| Compound | Symmetry | Case | Functional | HSE06-D4 adsorption energy of H2O [eV] | HSE06-D4 adsorption energy of NH3 [eV] | HSE06-D4 relative adsorption energy ΔΔE_ads(H2O − NH3) [eV] |
|---|---|---|---|---|---|---|
| Li4P2O7 | P-1 | (010) surface | the study of adsorption in HSE06+D4 (starting from r2SCAN's structures) | -0.73 | -0.75 | 0.02 |